Computed values

DFT (r2SCAN) predicts that Ti₃Cu₃O (space group No. 227) has a mean linear thermal expansion (100 K) of 5.0 ppm/K, a mean linear thermal expansion (200 K) of 8.3 ppm/K, a mean linear thermal expansion (300 K) of 9.4 ppm/K, a mean linear thermal expansion (400 K) of 9.8 ppm/K, a mean linear thermal expansion (500 K) of 10.0 ppm/K and a mean linear thermal expansion (700 K) of 10.1 ppm/K.
r2SCAN shifted to the HSE06 gap predicts that Ag₅In₂F₁₂ (space group No. 12) has a refractive index at long wavelengths of 2.09, an electronic permittivity of 4.36, a birefringence at long wavelengths of 0.845, a birefringence at 589 nm of 3.338 and an onset of direct absorption at 1 per μm of 1.70 eV.
DFT-PBEsol predicts that MgPt₂In (space group No. 139) has an elastic constant C13 of 135.0 GPa, an elastic constant C33 of 219.2 GPa, an elastic constant C44 of 78.23 GPa, a Poisson's ratio (Hill average) of 0.325, a longitudinal speed of sound in a polycrystal of 4.226 km/s and a transverse speed of sound in a polycrystal of 2.154 km/s.
DFT (r2SCAN) gives ScHf2Si2 (space group P4/mbm) an elastic constant (C11) of 262 GPa, an elastic constant (C12) of 58.3 GPa, an elastic constant (C13) of 89.4 GPa, an elastic constant (C33) of 197 GPa, an elastic constant (C44) of 115 GPa and an elastic constant (C66) of 83.4 GPa.